Simulation summary

We ran r2SCAN on YRh3B2 (P6/mmm) and found that its distance between the nearest rhodium and boron atoms is 2.20 Å and its distance between the nearest yttrium and boron atoms is 3.11 Å.